DFT results

1. rhombohedral InGaN2 (R-3m): PET-OMat-S (machine-learned potential) conventional cell volume (hexagonal axes) 137.0 Å³, number of formula units Z 3
2. tetragonal ScNi12 (I4/mmm): r²SCAN cell volume (26 atoms) 298.7 Å³
3. monoclinic TmOF (P2_1/c): r²SCAN unit-cell volume 159.5 Å³, number of atoms in the cell 12
4. InAl4As4Sb (Imm2): PBEsol unit cell volume 500.7 Å³, number of formula units Z 2
5. TiAl3-type VPt3: PET-OMat-S (machine-learned potential) volume of the unit cell (Z = 2) 119.5 Å³
6. rhombohedral indium monotelluride (R3m): r2SCAN+D3(BJ) unit-cell volume (hexagonal axes) 431.7 Å³, number of atoms in the cell 12, volume per atom 35.97 Å³
7. ZnTe (F-43m): PBEsol conventional cell volume 223.0 Å³, number of atoms in the cell 8
8. cubic OsPdAs (F-43m): optB86b-vdW cell volume V (Z = 4) 193.7 Å³
9. rhombohedral LaAl3Ge3 (R-3): r²SCAN cell volume V (hexagonal axes, Z = 6) 988.7 Å³
10. cubic Sr6PbGeO2 (Fm-3m): r²SCAN volume of the unit cell 1065 Å³, number of formula units Z 4
11. orthorhombic Co4HfZrSi2Ge2 (Amm2): PBEsol conventional cell volume 273.0 Å³, number of formula units Z 2
12. orthorhombic Cd2SnS2Se (Imm2): PBEsol conventional cell volume 262.7 Å³, number of formula units Z 2
13. Au2CuIn3 (P-3m1): SevenNet-l3i5 (machine-learned potential) cell volume V (Z = 2) 264.3 Å³
14. In4SiS3 (P2/c): PET-OMAD-S (machine-learned potential) conventional cell volume (16 atoms) 343.3 Å³
15. Lu (P63/mmc): PET-MAD-S 1.6 (machine-learned potential) unit cell volume (2 atoms) 56.24 Å³
16. tetragonal Zr2AgH2 (I4/mmm): rev-vdW-DF2 cell volume 134.4 Å³, number of atoms in the cell 10, volume per atom 13.44 Å³